Task: estimate the r²SCAN result for ZrNbAs (Pmmn).
Answer: field gradient Vzz (Zr) -7.55 ×10²¹ V/m², field gradient's asymmetry (Zr) 0.12, quadrupole coupling size (Zr) 32.2 MHz, highest NQR line (Zr) 9.62 MHz, field gradient Vzz (Nb) 3.50 ×10²¹ V/m² and field gradient's asymmetry (Nb) 0.29

Q: What does r2SCAN+rVV10 give for CoPd2Se6 (C2/m)?
A: The field gradient Vzz (Co) is 2.38 ×10²¹ V/m², the field gradient's asymmetry (Co) is 0.78, the quadrupole coupling size (Co) is 24.2 MHz and the highest NQR line (Co) is 4.84 MHz.

Task: estimate the r2SCAN+rVV10 result for Rb2NbCl6 (Fm-3m).
Answer: field gradient Vzz (Rb) -0.64 ×10²¹ V/m², field gradient's asymmetry (Rb) 0.00, quadrupole coupling size (Rb) 2.07 MHz, highest NQR line (Rb) 1.03 MHz, field gradient Vzz (Nb) -14.3 ×10²¹ V/m² and field gradient's asymmetry (Nb) 0.00

Q: What does r²SCAN give for ScZr2Ni4Si4 (Immm)?
A: The field gradient Vzz (Sc) is 0.79 ×10²¹ V/m², the field gradient's asymmetry (Sc) is 0.21, the quadrupole coupling size (Sc) is 4.21 MHz, the highest NQR line (Sc) is 0.897 MHz, the field gradient Vzz (Zr) is -4.55 ×10²¹ V/m² and the field gradient's asymmetry (Zr) is 0.89.

Q: What does r²SCAN give for Ag4CaIn2Mg (R-3m)?
A: The field gradient Vzz (Ca) is -0.32 ×10²¹ V/m², the field gradient's asymmetry (Ca) is 0.00, the quadrupole coupling size (Ca) is 0.320 MHz, the highest NQR line (Ca) is 0.069 MHz, the field gradient Vzz (Mg) is -0.07 ×10²¹ V/m² and the field gradient's asymmetry (Mg) is 0.00.

Task: estimate the r²SCAN result for Ir5TiY4 (P4/mmm).
Answer: field gradient Vzz (Ti) 0.65 ×10²¹ V/m², field gradient's asymmetry (Ti) 0.00, quadrupole coupling size (Ti) 3.86 MHz and highest NQR line (Ti) 0.827 MHz

Task: estimate the r²SCAN result for Ag2Ba8In (C2/m).
Answer: field gradient Vzz (Ag) -7.51 ×10²¹ V/m², field gradient's asymmetry (Ag) 0.37, field gradient Vzz (In) -1.21 ×10²¹ V/m², field gradient's asymmetry (In) 0.58, quadrupole coupling size (In) 22.6 MHz and highest NQR line (In) 3.66 MHz

Task: estimate the r²SCAN result for CuMnS4V (Imma).
Answer: field gradient Vzz (Cu) -0.79 ×10²¹ V/m², field gradient's asymmetry (Cu) 0.49, quadrupole coupling size (Cu) 4.20 MHz, highest NQR line (Cu) 2.18 MHz, field gradient Vzz (Mn) 0.97 ×10²¹ V/m² and field gradient's asymmetry (Mn) 0.53

Q: What does r2SCAN+rVV10 give for LiSe2Tl (I-42d)?
A: The field gradient Vzz (Se) is -29.3 ×10²¹ V/m² and the field gradient's asymmetry (Se) is 0.57.

Q: What does r²SCAN give for KPbRbZn (Amm2)?
A: The field gradient Vzz (Rb) is -1.95 ×10²¹ V/m², the field gradient's asymmetry (Rb) is 0.60, the quadrupole coupling size (Rb) is 6.30 MHz, the highest NQR line (Rb) is 3.33 MHz, the field gradient Vzz (K) is -0.80 ×10²¹ V/m² and the field gradient's asymmetry (K) is 0.52.

Q: What does r2SCAN+rVV10 give for GaTe (C2/m)?
A: The field gradient Vzz (Ga) is -8.04 ×10²¹ V/m², the field gradient's asymmetry (Ga) is 0.13, the quadrupole coupling size (Ga) is 33.2 MHz, the highest NQR line (Ga) is 16.7 MHz, the field gradient Vzz (Te) is -9.66 ×10²¹ V/m² and the field gradient's asymmetry (Te) is 0.62.

Q: What does r2SCAN+rVV10 give for AgSe8Zr4 (R-3m)?
A: The field gradient Vzz (Ag) is -1.25 ×10²¹ V/m² and the field gradient's asymmetry (Ag) is 0.00.

Q: What does r2SCAN+rVV10 give for Cl4K2Zn (Pnma)?
A: The field gradient Vzz (Zn) is -1.49 ×10²¹ V/m², the field gradient's asymmetry (Zn) is 0.58, the quadrupole coupling size (Zn) is 4.41 MHz and the highest NQR line (Zn) is 1.25 MHz.

Q: What does r2SCAN+rVV10 give for C18H18AuN6NaO2S6 (P-1)?
A: The field gradient Vzz (Na) is 1.89 ×10²¹ V/m², the field gradient's asymmetry (Na) is 0.15, the quadrupole coupling size (Na) is 4.76 MHz, the highest NQR line (Na) is 2.39 MHz, the field gradient Vzz (O) is -13.6 ×10²¹ V/m² and the field gradient's asymmetry (O) is 0.39.

Task: estimate the r²SCAN result for Cr2Co5Ni4 (C2/m).
Answer: field gradient Vzz (Cr) -1.07 ×10²¹ V/m², field gradient's asymmetry (Cr) 0.32, quadrupole coupling size (Cr) 3.86 MHz and highest NQR line (Cr) 1.96 MHz

Q: What does r²SCAN give for Ca2In (Pnma)?
A: The field gradient Vzz (In) is 12.1 ×10²¹ V/m², the field gradient's asymmetry (In) is 0.73, the quadrupole coupling size (In) is 226 MHz and the highest NQR line (In) is 36.0 MHz.

Q: What does r2SCAN+rVV10 give for C7H3AgN2O6 (P2_1/c)?
A: The field gradient Vzz (Ag) is -13.9 ×10²¹ V/m² and the field gradient's asymmetry (Ag) is 0.34.

Task: estimate the r2SCAN+rVV10 result for AgHg2I5 (P1).
Answer: field gradient Vzz (Ag) 9.09 ×10²¹ V/m² and field gradient's asymmetry (Ag) 0.36

Q: What does r²SCAN give for LaNiZnGa2 (Imm2)?
A: The field gradient Vzz (La) is 8.93 ×10²¹ V/m², the field gradient's asymmetry (La) is 0.14, the quadrupole coupling size (La) is 44.5 MHz, the highest NQR line (La) is 9.51 MHz, the field gradient Vzz (Ni) is 0.69 ×10²¹ V/m² and the field gradient's asymmetry (Ni) is 0.90.

Task: estimate the r²SCAN result for Cd2RhSr (Cmcm).
Answer: field gradient Vzz (Cd) 6.56 ×10²¹ V/m² and field gradient's asymmetry (Cd) 0.45

Task: estimate the r²SCAN result for InIrMg (Fddd).
Answer: field gradient Vzz (Mg) 3.41 ×10²¹ V/m², field gradient's asymmetry (Mg) 0.98, quadrupole coupling size (Mg) 16.4 MHz, highest NQR line (Mg) 4.36 MHz, field gradient Vzz (In) -25.0 ×10²¹ V/m² and field gradient's asymmetry (In) 0.82

Q: What does r²SCAN give for RhRu3Y4 (Pmmm)?
A: The field gradient Vzz (Rh) is 2.10 ×10²¹ V/m² and the field gradient's asymmetry (Rh) is 0.20.

Q: What does r2SCAN+U give for brannerite-type MnO6V2 (C2/m)?
A: The field gradient Vzz (Mn) is -4.83 ×10²¹ V/m², the field gradient's asymmetry (Mn) is 0.96, the quadrupole coupling size (Mn) is 38.5 MHz, the highest NQR line (Mn) is 10.3 MHz, the field gradient Vzz (V) is 5.15 ×10²¹ V/m² and the field gradient's asymmetry (V) is 0.33.

Task: estimate the r²SCAN result for Y6Mg23 (Fm-3m).
Answer: field gradient Vzz (Y) 4.13 ×10²¹ V/m² and field gradient's asymmetry (Y) 0.00